## PbGaSbO6 in P42nm, temperature: 300, bands: hse06, carriers: electrons, doping: 19
derived from HSE06 and from r2SCAN's bands fitted to HSE06's (with spin-orbit coupling) results
calculated electronic band gap Eg with SOC included: 1.81 eV